Computed values

1. Li9Ni4O16Ti3 (R3m, No. 160): r²SCAN+U unit cell volume (hexagonal axes, Z = 3) 818.9 Å³
2. GeNbSi3Ti (C222, No. 21): PBEsol unit cell volume (24 atoms) 347.5 Å³, volume per atom 14.48 Å³